DFT results

compound  space group  system  functional  remark  theoretical band gap [eV]
LaO2Y  No. 166  -  r2SCAN  -  0.00
BeS4SnTl2  No. 82  -  HSE06  -  2.48
F3NO4Sn3  No. 146  -  LDA  -  1.05
Li3NbS2Se2  No. 9  -  HSE06  doubtful: a label or description may not fit the structure that was computed  3.41
Bi2CsMg2Na  No. 99  -  HSE06  -  0.67
Br4InK3  No. 139  -  HSE06  -  3.09
Al5AsSb4  I-4  at 1 GPa  HLE17  -  1.81
HgSnSeTe  P63mc  at 1.5 GPa  LDA  -  0.00